PBEsol predicts that CaZn4S5 (space group I-4m2) has a conventional cell volume of 421.1 Å³, a number of atoms in the cell of 20 and a volume per atom of 21.05 Å³.
r2SCAN gives Hg₃MoTe₂ (space group P6̄m2) a conventional cell volume (6 atoms) of 169.7 Å³.
PET-MAD-S 1.6 (machine-learned potential) gives AgZn₂InSe₄ (space group I4̄2m) a conventional cell volume (Z = 2) of 403.3 Å³.
r2SCAN predicts that Ca3WO6 (space group R-3) has a conventional cell volume (hexagonal axes) of 839.9 Å³, a number of atoms in the cell of 60 and a volume per atom of 14.00 Å³.
r2SCAN gives Ti₃Ni₂Ga (space group Fd3̄m) a conventional cell volume of 1362 Å³, a number of formula units Z of 16 and a volume per atom of 14.19 Å³.
PBEsol gives ordered AlP₀.₅As₀.₅ (space group Pmn2₁) a conventional cell volume of 172.8 Å³ and a number of atoms in the cell of 8.
r2SCAN gives Cs₂AuSbBr₆ (space group P4/mmm) a conventional cell volume (10 atoms) of 358.7 Å³.
r2SCAN predicts that Ag₇CuMnGa₇O₈S₈ (space group P1) has a conventional cell volume (32 atoms) of 592.3 Å³.
r2SCAN gives PrGaGe (space group I4₁md) a conventional cell volume (Z = 4) of 269.5 Å³.
r2SCAN gives CoPdSe3 (space group R3c) a conventional cell volume (hexagonal axes, Z = 6) of 554.7 Å³ and a volume per atom of 18.49 Å³.
r2SCAN predicts that BeB2O4 (space group P-1) has a conventional cell volume (Z = 4) of 198.8 Å³.
SevenNet-0 (machine-learned potential) gives chalcopyrite CuInSe₂ (space group I4̄2d) a conventional cell volume (Z = 4) of 407.0 Å³.